Calculated properties

K3Na2LiP18 (P1), temperature: 300; Boltzmann equation in r2SCAN; average frequency-normalised phonon linewidth at room temperature (Boltzmann transport, r2SCAN) 8.28 %
Cs5SiBiAs2 (P2_1/m, #11), temperature: 300; Boltzmann equation in r2SCAN; average frequency-normalised phonon linewidth at room temperature (Boltzmann transport, r2SCAN) 11.17 %
CsRbZnPb (Pnma, #62), temperature: 300; Boltzmann equation in r2SCAN; average frequency-normalised phonon linewidth at room temperature (Boltzmann transport, r2SCAN) 5.60 %